{"compound": "Pd12Ag6Se", "space_group": "R-3", "method": "r²SCAN", "energy above hull [meV/atom]": 47, "cohesive energy [eV/atom]": 3.68, "states at Fermi level [per eV per atom]": 0.78, "unenhanced Sommerfeld coefficient [mJ/(mol K²)]": 34.8, "density [g/cm³]": 11.14}
{"compound": "CaRhIn4", "space_group": "Pmma", "method": "r²SCAN", "energy above hull [meV/atom]": 0.0, "cohesive energy [eV/atom]": 3.38, "states at Fermi level [per eV per atom]": 0.21, "unenhanced Sommerfeld coefficient [mJ/(mol K²)]": 2.94, "density [g/cm³]": 7.24}
{"compound": "YMgAg4Al2", "space_group": "R-3m", "method": "r²SCAN", "energy above hull [meV/atom]": 87, "cohesive energy [eV/atom]": 3.28, "states at Fermi level [per eV per atom]": 0.43, "unenhanced Sommerfeld coefficient [mJ/(mol K²)]": 8.16, "density [g/cm³]": 6.67}
{"compound": "Ba6Au3In", "space_group": "P21/m", "method": "r²SCAN", "energy above hull [meV/atom]": 39, "cohesive energy [eV/atom]": 3.07, "states at Fermi level [per eV per atom]": 0.75, "unenhanced Sommerfeld coefficient [mJ/(mol K²)]": 17.7, "density [g/cm³]": 5.87, "formation energy with spin-orbit coupling [eV/atom]": -0.577}
{"compound": "La2AgN", "space_group": "Cmcm", "method": "r²SCAN", "energy above hull [meV/atom]": 21, "cohesive energy [eV/atom]": 4.76, "states at Fermi level [per eV per atom]": 0.68, "unenhanced Sommerfeld coefficient [mJ/(mol K²)]": 6.40, "density [g/cm³]": 7.28}
{"compound": "PaSc3Tc3", "space_group": "R3m", "method": "r²SCAN", "energy above hull [meV/atom]": 0.0, "cohesive energy [eV/atom]": 5.67, "states at Fermi level [per eV per atom]": 0.87, "unenhanced Sommerfeld coefficient [mJ/(mol K²)]": 14.28, "density [g/cm³]": 8.15, "formation energy with spin-orbit coupling [eV/atom]": -0.343}
{"compound": "HoRhSn", "space_group": "P-62m", "method": "r²SCAN", "remark": "4f levels left out", "energy above hull [meV/atom]": 0.0, "states at Fermi level [per eV per atom]": 0.54, "unenhanced Sommerfeld coefficient [mJ/(mol K²)]": 3.84, "density [g/cm³]": 10.4, "formation energy with spin-orbit coupling [eV/atom]": -0.974}
{"compound": "CrMnPd6", "space_group": "P4/mmm", "method": "r²SCAN", "energy above hull [meV/atom]": 5, "cohesive energy [eV/atom]": 4.17, "states at Fermi level [per eV per atom]": 0.99, "unenhanced Sommerfeld coefficient [mJ/(mol K²)]": 18.72, "density [g/cm³]": 10.45}
{"compound": "SrHg2", "space_group": "Imma", "method": "r²SCAN", "energy above hull [meV/atom]": 0.0, "cohesive energy [eV/atom]": 1.47, "states at Fermi level [per eV per atom]": 0.57, "unenhanced Sommerfeld coefficient [mJ/(mol K²)]": 4.02, "density [g/cm³]": 9.48, "formation energy with spin-orbit coupling [eV/atom]": -0.622}
{"compound": "Ca2Mg3", "space_group": "P4/mmm", "method": "r²SCAN", "energy above hull [meV/atom]": 65, "cohesive energy [eV/atom]": 1.91, "states at Fermi level [per eV per atom]": 0.68, "unenhanced Sommerfeld coefficient [mJ/(mol K²)]": 8.05, "density [g/cm³]": 1.72}
{"compound": "CsCu3MnSe4", "space_group": "P21/m", "method": "r²SCAN", "energy above hull [meV/atom]": 28, "cohesive energy [eV/atom]": 3.47, "states at Fermi level [per eV per atom]": 0.32, "unenhanced Sommerfeld coefficient [mJ/(mol K²)]": 6.75, "density [g/cm³]": 5.23}
{"compound": "Ti12GaSn3", "space_group": "Pmmm", "method": "r²SCAN", "energy above hull [meV/atom]": 17, "cohesive energy [eV/atom]": 4.63, "states at Fermi level [per eV per atom]": 0.83, "unenhanced Sommerfeld coefficient [mJ/(mol K²)]": 31.2, "density [g/cm³]": 5.88, "formation energy with spin-orbit coupling [eV/atom]": -0.328}
{"compound": "Mn2FeCuN", "space_group": "P4/mmm", "method": "r²SCAN", "energy above hull [meV/atom]": 102, "cohesive energy [eV/atom]": 4.17, "states at Fermi level [per eV per atom]": 0.46, "unenhanced Sommerfeld coefficient [mJ/(mol K²)]": 5.35, "density [g/cm³]": 6.92}
{"compound": "Pd6AuSn", "space_group": "C2/m", "method": "r²SCAN", "energy above hull [meV/atom]": 0.0, "cohesive energy [eV/atom]": 4.21, "states at Fermi level [per eV per atom]": 0.58, "unenhanced Sommerfeld coefficient [mJ/(mol K²)]": 10.88, "density [g/cm³]": 12.58, "formation energy with spin-orbit coupling [eV/atom]": -0.299}
{"compound": "Ag2CuMnF8", "space_group": "I-4m2", "method": "r²SCAN+U", "energy above hull [meV/atom]": 129, "states at Fermi level [per eV per atom]": 0.24, "unenhanced Sommerfeld coefficient [mJ/(mol K²)]": 7.0, "density [g/cm³]": 5.05}
{"compound": "Ru5Pt", "space_group": "Amm2", "method": "r²SCAN", "energy above hull [meV/atom]": 20, "cohesive energy [eV/atom]": 6.19, "states at Fermi level [per eV per atom]": 0.73, "unenhanced Sommerfeld coefficient [mJ/(mol K²)]": 10.38, "density [g/cm³]": 14.07, "formation energy with spin-orbit coupling [eV/atom]": 0.006}
{"compound": "Tl2Ba4Cu2HgO10", "space_group": "I4/mmm", "method": "r²SCAN", "energy above hull [meV/atom]": 0.0, "cohesive energy [eV/atom]": 4.27, "states at Fermi level [per eV per atom]": 0.05, "unenhanced Sommerfeld coefficient [mJ/(mol K²)]": 2.1, "density [g/cm³]": 7.47, "formation energy with spin-orbit coupling [eV/atom]": -1.690}
{"compound": "Eu2Co(SO4)2(TeO3)2", "space_group": "P-1", "method": "r²SCAN", "energy above hull [meV/atom]": 0.0, "cohesive energy [eV/atom]": 4.71, "states at Fermi level [per eV per atom]": 0.52, "unenhanced Sommerfeld coefficient [mJ/(mol K²)]": 25.6, "density [g/cm³]": 5.14, "formation energy with spin-orbit coupling [eV/atom]": -1.884}
{"compound": "HfCrCo4", "space_group": "F-43m", "method": "r²SCAN", "energy above hull [meV/atom]": 43, "cohesive energy [eV/atom]": 4.92, "states at Fermi level [per eV per atom]": 1.23, "unenhanced Sommerfeld coefficient [mJ/(mol K²)]": 17.40, "density [g/cm³]": 9.96, "formation energy with spin-orbit coupling [eV/atom]": -0.129}
{"compound": "TiTaMn2Rh2Al2", "space_group": "P-4m2", "method": "r²SCAN", "energy above hull [meV/atom]": 83, "cohesive energy [eV/atom]": 5.23, "states at Fermi level [per eV per atom]": 0.05, "unenhanced Sommerfeld coefficient [mJ/(mol K²)]": 0.88, "density [g/cm³]": 9.07, "formation energy with spin-orbit coupling [eV/atom]": -0.587}
{"compound": "Ba2Au4Ga3Ge", "space_group": "P-4m2", "method": "r²SCAN", "energy above hull [meV/atom]": 14, "cohesive energy [eV/atom]": 3.62, "states at Fermi level [per eV per atom]": 0.55, "unenhanced Sommerfeld coefficient [mJ/(mol K²)]": 13.1, "density [g/cm³]": 9.77, "formation energy with spin-orbit coupling [eV/atom]": -0.615}
{"compound": "BaPd2Bi2", "space_group": "P21/m", "method": "r²SCAN+rVV10", "energy above hull [meV/atom]": 0.0, "cohesive energy [eV/atom]": 3.95, "states at Fermi level [per eV per atom]": 0.48, "unenhanced Sommerfeld coefficient [mJ/(mol K²)]": 5.70, "density [g/cm³]": 9.80, "formation energy with spin-orbit coupling [eV/atom]": -0.671}
{"compound": "Na3Mn3CrSe8", "space_group": "R-3m", "method": "r²SCAN", "energy above hull [meV/atom]": 9, "cohesive energy [eV/atom]": 3.40, "states at Fermi level [per eV per atom]": 0.32, "unenhanced Sommerfeld coefficient [mJ/(mol K²)]": 11.1, "density [g/cm³]": 4.58}
{"compound": "NdB6", "space_group": "Pm-3m", "method": "r²SCAN", "energy above hull [meV/atom]": 0.0, "states at Fermi level [per eV per atom]": 0.10, "unenhanced Sommerfeld coefficient [mJ/(mol K²)]": 1.68, "density [g/cm³]": 4.93, "lab value": "density 4.93 g/cm³ (cubic, 298 K)"}